Simulation summary

We ran GGA-PBEsol on TaMoVO₆ (No. 102) (remark: not the ground state; doubtful) and found that its cell volume V (18 atoms) is 194.3 Å³ and its volume per atom is 10.79 Å³.
We ran r2SCAN+U+rVV10 on MnAgSbO₄F₂ (No. 2) and found that its cell volume V (Z = 8) is 830.9 Å³.
We ran PET-OMAD-S (machine-learned potential) on Cd₄PbSe₅ (No. 82) and found that its cell volume V is 600.0 Å³ and its number of formula units Z is 2.
When UCs₃Cl₈ (No. 186) is calculated with r2SCAN+U, the cell volume V is 829.4 Å³ and the number of atoms in the cell is 24.
When In3SbS4 (I-43m) is calculated with GGA-PBE, the cell volume V (16 atoms) is 468.6 Å³.
When SnHfSr₂O₆ (No. 12) is calculated with r²SCAN, the cell volume V is 269.4 Å³, the number of atoms in the cell is 20 and the volume per atom is 13.47 Å³.
We ran GGA-PBEsol on Y2SbTe (R-3m) and found that its cell volume V (hexagonal axes) is 341.6 Å³, its number of atoms in the cell is 12 and its volume per atom is 28.47 Å³.
When strontium hydride fluoride (No. 216) is calculated with GGA-PBE, the cell volume V (Z = 4) is 202.5 Å³.
We ran r2SCAN+rVV10 on In₂Ga₄AsP₃BiSb (No. 5) and found that its cell volume V (24 atoms) is 606.1 Å³.
We ran MACE-MPA-0 (machine-learned potential) on HfGe2Si3N8 (Pm) and found that its cell volume V (Z = 1) is 170.3 Å³.
We ran revTPSS on MoZrN2 (P4/mmm) and found that its cell volume V (4 atoms) is 44.22 Å³.
When Fe₅SiB₂ (No. 140) is calculated with r²SCAN, the cell volume V is 315.8 Å³, the number of formula units Z is 4 and the volume per atom is 9.870 Å³.